DFT results

RuPt in Pm$\bar{3}$m, No. 221 | r²SCAN | mass per unit volume: 16.68 g cm⁻³ | mean nearest-neighbor separation: 2.675 Å | unit-cell edge length a: 3.089 Å | mean bond length between the Pt site and its 8 nearest neighbours: 2.675 Å
BPON$_2$ in Cc, No. 9 | r²SCAN | mass per unit volume: 3.12 g cm⁻³ | E$_{hull}$ (compound itself excluded from the hull): 9 meV atom⁻¹ | cohesive energy of the solid: 5.72 eV atom⁻¹
LiMnCrS$_3$ in R3c, No. 161 | r²SCAN | mass per unit volume: 3.69 g cm⁻³ | E$_{hull}$ (compound itself excluded from the hull): 88 meV atom⁻¹ | cohesive energy of the solid: 4.01 eV atom⁻¹
NaIrO$_2$ in R$\bar{3}$m, No. 166 | r²SCAN | mass per unit volume: 9.26 g cm⁻³ | E$_{hull}$ (compound itself excluded from the hull): 59 meV atom⁻¹ | cohesive energy of the solid: 4.62 eV atom⁻¹
amorphous Ta61Nb17Bi11Ge11 oxide | r²SCAN+rVV10 (remark: a learned potential made the glass) | mass density ρ$_m$: 6.692 g cm⁻³ | E-modulus: 85.717 GPa | average cation coordination: 5.461 | mean bond distance: 1.983 Å | formation energy per atom: -2.735 eV atom⁻¹
SrMo$_2$O$_4$(AsO$_4$)$_2$ in P2$_1$/c, No. 14 | r²SCAN | mass per unit volume: 4.33 g cm⁻³ | E$_{hull}$ (compound itself excluded from the hull): 23 meV atom⁻¹ | cohesive energy of the solid: 5.09 eV atom⁻¹
Ir19Al16Si26 in I4/mmm | r²SCAN | mass per unit volume: 8.70 g cm⁻³ | cohesive energy of the solid: 5.79 eV atom⁻¹ | density of states at the Fermi energy: 0.28 per eV per atom
Ra$_2$Ge in Fm$\bar{3}$m, No. 225 | r²SCAN | mass per unit volume: 6.20 g cm⁻³ | E$_{hull}$ (compound itself excluded from the hull): 22 meV atom⁻¹ | cohesive energy of the solid: 2.72 eV atom⁻¹ | density of states at the Fermi energy: 0.07 per eV per atom
Co$_2$MnO$_5$(OH) in Pmn2$_1$, No. 31 | r²SCAN | mass per unit volume: 5.59 g cm⁻³ | E$_{hull}$ (compound itself excluded from the hull): 20 meV atom⁻¹ | cohesive energy of the solid: 4.62 eV atom⁻¹
β-Fe$_4$Se$_5$ | r²SCAN+rVV10 | mass per unit volume: 5.00 g cm⁻³ | cohesive energy of the solid: 4.09 eV atom⁻¹
L12 TiCo3 in Pm-3m | r²SCAN | mass per unit volume: 8.08 g cm⁻³ | E$_{hull}$ (compound itself excluded from the hull): 47 meV atom⁻¹ | cohesive energy of the solid: 4.88 eV atom⁻¹ | density of states at the Fermi energy: 0.85 per eV per atom
Pt$_2$ScInTe$_5$ in P$\bar{3}$m1, No. 164 | r²SCAN+rVV10 | mass per unit volume: 8.32 g cm⁻³ | E$_{hull}$ (compound itself excluded from the hull): 41 meV atom⁻¹ | cohesive energy of the solid: 4.21 eV atom⁻¹ | density of states at the Fermi energy: 0.27 per eV per atom